DFT results

Q: What does r²SCAN+U give for monoclinic FeAsO4 [P21/c]?
A: The rms displacement at 298 K (Fe, a) is 0.078 Å, the rms displacement at 298 K (Fe, b) is 0.076 Å, the rms displacement at 298 K (Fe, c) is 0.075 Å, the rms displacement at 298 K (As, a) is 0.073 Å, the rms displacement at 298 K (As, b) is 0.066 Å and the rms displacement at 298 K (As, c) is 0.076 Å.

Task: estimate the r²SCAN result for an Al-on-Mg substitution (next to 6 Mg and 8 Zn) in Zn4PtMg5 [P4/mmm, tetragonal] (substituted fraction x = 1/20).
Answer: mean distance from the doped site to its 14 nearest neighbours 2.967 Å and change in volume per atom -0.377 %